DFT results

Calculations on GaAsHI (P3m1) with r²SCAN+rVV10 yield a shear modulus of elasticity of 15 GPa and a Young modulus of 39 GPa. Calculations on valence-band holes in calcium indium sulfide (Ca2In2S5) (P-3m1) with r²SCAN + spin-orbit coupling (remark: The undoped crystal's own electrons and holes change the coefficient by 10 μV/K or more up to 10¹⁸ per cm³ at 900 K, and the second set's often at heavier doping and lower temperature too. Those values hang on the gap, and on giving electrons and holes the same relaxation time. r2SCAN usually makes a gap too narrow. HSE06 gives these bands a gap of 1.64 eV) yield a max. power factor/τ (T = 300 K) of 5.7 ×10¹⁰ W/(m K² s), a max. power factor/τ (T = 600 K) of 13 ×10¹⁰ W/(m K² s) and a max. power factor/τ (T = 900 K) of 19 ×10¹⁰ W/(m K² s). Calculations on MgAg2Zn9 (P6/mmm) with r²SCAN yield an average imaginary part of the interband relative permittivity (800–2500 nm) of 52. With r²SCAN, we obtain for iridium silicide (IrSi2) (Cmce) an average volume per atom of 14.7 Å³ per atom. Calculations on a (100)-oriented surface of Ba2Sr2Ti2Nb4O13 (Fmm2) with r²SCAN yield a surface energy γ of 0.47 J/m². Calculations on a neutral Sr self-interstitial (Sr_i) in strontium gallium germanide (Sr2Ga2Ge) (C2/m) (30-atom supercell, referenced to the pure elements) with PBEsol yield an energy of formation of 1.69 eV. Calculations on intermetallic CaAl4 (I4/mmm) with r²SCAN yield a magnetic moment of 0.00 μB/atom. Calculations on iridium-193 Mössbauer spectra of intermetallic MgIrGa5 (P4/mmm) with r²SCAN yield an Ir isomer shift relative to Ir metal of -0.20 mm/s.